Computed values

Formula & Space group & Theory & Result \\
\hline
AsCsHgO4 & P-1 & r²SCAN & EFG tensor eigenvalue Vzz for Cs -6.63 ×10²¹ V/m²; EFG asymmetry (Cs) 0.78; unsigned quadrupole coupling constant (QCC) of Cs 0.550 MHz; frequency of the uppermost Cs NQR line 0.110 MHz; EFG tensor eigenvalue Vzz for As -8.04 ×10²¹ V/m²; EFG asymmetry (As) 0.94 \\
EuO8RbS2 & C2/c & r²SCAN and HSE06 & frequency of the strongest IR mode 1091 1/cm; IIR of the strongest band 2034 km/mol; total infrared intensity 7980 km/mol; maximum polar-mode LO frequency ωLO 1230 1/cm \\
Bi2(SeO3)3 & P21/c & r²SCAN & first-order pressure coefficient of the electronic gap 17.6 meV/GPa; calculated dE_g/d ln V -0.49 eV; calculated rate of change of the minimum vertical gap with the natural logarithm of volume 1.15 eV; bulk modulus −V(∂P/∂V) 27.9 GPa \\
chromium rhenium oxide (CrReO6) & P4/mmm & r²SCAN & D_calc 5.522 g cm⁻³; mean nearest-neighbor separation 1.842 Å; lattice constant a 3.694 Å; cell length c 7.367 Å; mean bond length between the Re site and its 6 nearest neighbours 1.842 Å \\